DFT results

formula; symmetry; theory; result
zinc-blende HgS; -; PET-OMat-S+D3(BJ) (machine-learned potential); volume of the conventional unit cell (8 atoms) 207.5 Å³
cesium palladium selenide Cs2PdSe2; #71; DFT (r2SCAN); unit-cell volume (10 atoms) 327.6 Å³
LiRhGa2; Fm-3m; DFT (r2SCAN); "cell volume V 216.8 Å³; number of atoms in the cell 16"
platinum hafnium sulfide PtHf2S5; #164; r²SCAN+rVV10; "conventional cell volume 341.0 Å³; number of formula units Z 2; volume per atom 21.31 Å³"